r2SCAN meta-GGA run on Li3Pm2DySe6 (C2/m) finished: hole effective mass perpendicular to the ab plane = 0.34 m_0, mh* along b = 1.9 m_0, effective hole mass parallel to a = 1.9 m_0
r²SCAN+U run on CaCr(PO4)2 (C2/m) finished: calculated bandgap energy = 0.27 eV